Simulation summary

lithium niobium oxide (LiNb13O33) in C2/m, no. 12, +0.75% shear strain between [100] and [010]; HSE06 hybrid DFT; shortest distance from O to its first shell of neighbours: 1.747 Å; longest distance from O to its first shell of neighbours: 2.236 Å